1. barium monoferrite (BaFe$_{2}$S$_{4}$): DFT (r2SCAN) elastic stiffness C11 52.7 GPa, elastic stiffness C12 27.1 GPa, elastic stiffness C13 8.9 GPa, elastic stiffness C33 80.8 GPa, elastic stiffness C44 13.5 GPa, elastic stiffness C66 21.9 GPa
2. Ni5 Zn1 in Pmmn, #59: DFT (r2SCAN) formation energy per atom -0.06 eV per atom